Computed values

| compound | symmetry | functional | result |
|---|---|---|---|
| Hf2TiSnZn2N2 | #38 | PBEsol | volume of the unit cell 234.1 Å³; number of formula units Z 2; volume per atom 14.63 Å³ |
| CaPdAg4 | #216 | PET-OMAD-S (machine-learned potential) | unit cell volume (Z = 4) 444.7 Å³; volume per atom 18.53 Å³ |
| FeCO3 | C2/c | r²SCAN+U | volume of the unit cell (Z = 4) 195.8 Å³ |
| CdGa2O4 | #74 | GFN1-xTB (tight binding) | unit cell volume 332.2 Å³; number of formula units Z 4 |
| Al4N3As | Pmm2 | PET-OMAD-S (machine-learned potential) | unit cell volume (Z = 1) 101.4 Å³ |
| MgCd2SSe2 | #44 | BEEF-vdW | volume of the conventional unit cell 335.4 Å³; number of formula units Z 2; volume per atom 27.95 Å³ |
| Pd3Ni3GeSi5 | P4mm | HSE12s | unit cell volume 154.7 Å³; number of formula units Z 1 |
| TiAl | #164 | rev-vdW-DF2 | unit cell volume (4 atoms) 66.67 Å³ |
| AcAsS | #99 | r²SCAN+D4 | unit cell volume 314.2 Å³; number of atoms in the cell 12 |
| Heusler TiCo2Si | - | MACE-MPA-0 (machine-learned potential) | volume of the conventional unit cell (Z = 4) 185.8 Å³ |
| BaSrZnTeO6 | #216 | r2SCAN | volume of the conventional unit cell (40 atoms) 522.3 Å³; volume per atom 13.06 Å³ |
| KLi3AgNBr2 | R3m | PET-OMat-S (machine-learned potential) | cell volume (hexagonal axes) 494.1 Å³; number of atoms in the cell 24 |